Computed values

formula, symmetry, case, functional, remark, result
NbVNiRh, Pmmm, -, r2SCAN, -, formation energy -0.3 eV per atom
HfTaB4, P6/mmm, -, r2SCAN, -, quadrupole coupling size (Ta) 385 MHz; highest NQR line (Ta) 82.6 MHz; field gradient Vzz (B) 0.00 ×10²¹ V/m²
Rb5OBr, C2/c, -, r2SCAN+rVV10, -, resistivity times mean free path along worst axis 120 ×10⁻¹⁶ Ω m²
Ba4SrAg, P2_1/m, -, r2SCAN, -, states at the Fermi level 0.77 per eV per atom
Ba6Y2Fe4O15, P2/c, -, HSE06, -, computed band gap 4.1 eV
Sr2GaSn3, Cm, -, r2SCAN, -, reflectance (450 nm) 55 %; reflectance (550 nm) 52 %; reflectance (633 nm) 54 %; reflectance (650 nm) 54 %
ZrIr, Pm-3m, -, vdW-DF-cx, -, spin moment of Ir 0.00 μB
tetragonal LuVO4(110) on top of rhombohedral Y6WO12(01-12), -, -, r2SCAN+rVV10 with HSE06 band edges, -, valence offset (film less substrate) -0.741 eV; conduction offset (film less substrate) -0.737 eV
Ge2(CN2)N2, Pbca, -, HSE06, -, computed band gap 4.8 eV
HgCo(SCN)4, I-4, -, r2SCAN, -, vibrational free energy (50 K) 85 meV/atom; vibrational free energy (100 K) 81 meV/atom; vibrational free energy (200 K) 65 meV/atom; vibrational free energy (298 K) 40 meV/atom; vibrational free energy (600 K) -69 meV/atom; vibrational free energy (1000 K) -266 meV/atom
Ba2Pd3In, R-3m, -, r2SCAN, -, colour CIELAB (L*) 74; colour CIELAB (a*) -4; colour CIELAB (b*) 3; colour CIELAB (C*) 5
InGa3PSb3, Amm2, biaxially strained by +1.5% in the (100) plane, PET-MAD-S 1.6 (machine-learned potential), -, "energy relative to the unstrained cell 4.205 meV/atom; mean in-plane stress, positive in tension 1.563 GPa"
ScIn2S4, Imma, "neutral Sc_i, supercell of 28 atoms", PBEsol, -, density of states within about 0.4 eV of the Fermi level 0.268 states/eV per atom
amorphous 53.8In2O3–20ZnO–15.4HfO2–10.8SnO2 (mol%), -, -, r2SCAN with HSE06's shift, a learned potential made the glass, refractive index at 633 nm 2.115
Ba2CuSb2, C2/m, -, r2SCAN+rVV10, -, "electrons per atom (filled shells, Sb 5p) 4.5; band centre from the Fermi level (filled shells, Sb 5p) -2.38 eV"
ordered Zr0.5Ti0.5Mn2, C2/m, -, r2SCAN, -, density 6.43 g/cm³; cohesive energy 4.02 eV/atom; states at Fermi level 0.52 per eV per atom
monoclinic NaSbS2, C2/c, -, r2SCAN shifted to the HSE06 gap, -, computed onset above band gap 0.31 eV; onset of direct absorption at 10 per μm 2.55 eV; direct absorption at 589 nm 2.9 per μm; efficiency of an ideal solar cell 0.5 μm thick by direct absorption 21.6 %
KZn2ScO4, R-3m, temperature: 300, "Boltzmann equation in PET-MAD, on a structure that the potential relaxed and DFT didn't", -, "mean lattice thermal conductivity at 300 K by the Boltzmann equation in a learned potential 13.37 W/(m K); lattice thermal conductivity in its best direction at 300 K by the Boltzmann equation in a learned potential 17.39 W/(m K); lattice thermal conductivity in its worst direction at 300 K by the Boltzmann equation in a learned potential 5.33 W/(m K); ratio of the best direction's lattice thermal conductivity to the worst's at 300 K by the Boltzmann equation in a learned potential 3.26; mean lattice thermal conductivity with one isotope of each element at 300 K by the Boltzmann equation in a learned potential 13.81 W/(m K); mean width of the phonons, as a share of their frequency, at 300 K by the Boltzmann equation in a learned potential 1.80 %"
In2S, Cmcm, biaxially strained by -3% in the (001) plane, HSE06, -, lowest optical phonon at the zone centre (negative if imaginary) -52.56 cm⁻¹
Li2GeAt4, C2/m, -, r2SCAN+rVV10, -, electron effective mass 0.23 electron masses
P4ON6, Pnnm, "O_N, Wyckoff position 8h (0.18, 0.88, 0.3), chemical potentials set by the host's decomposition phases", r2SCAN with HSE06 band edges, -, formation energy with Fermi level at valence band top (charge +1) -1.81 eV; formation energy with Fermi level at valence band top (charge 0) 2.15 eV; formation energy with Fermi level at valence band top (charge -1) 4.96 eV
NbCu2Au15In2, Pm, (30-1) face, r2SCAN, -, surface energy 0.9 J/m²
CaHfV2O8, I-4m2, -, r2SCAN, -, cohesive energy with spin-orbit coupling 6.41 eV/atom
PtSeS, P3m1, at 600 K, r2SCAN+rVV10, -, median free path (heat carriers) 68 nm; median speed (heat carriers) 2.8 km/s; median lifetime (heat carriers) 16 ps